[HSE] Pb6CdSnSe8 in P2/m, uniaxial [100] strain of -1.5%: calculated band gap = 0.39 eV
[G0W0@r2SCAN] LiCu2Si in Fm-3m: inelastic lifetime τ of 2 eV electrons in the G0W0 approximation = 22.9 fs, G0W0 electron inelastic mean free path at 2 eV = 18.3 nm, G0W0 electron inelastic mean free path at 5 eV = 3.8 nm, inelastic lifetime τ of 2 eV holes in the G0W0 approximation = 10.3 fs, hole IMFP at 2 eV (G0W0) = 5.3 nm
[GGA-PBEsol] LuSeH in P-6m2: E_f = -1.43 eV atom⁻¹
[r2SCAN with the gap of HSE06, with independent particles] barium nickel tantalate (Ba3NiTa2O9) in P-3m1: film k at 248 nm = 0.00, Re(ñ) of the film at 248 nm = 2.35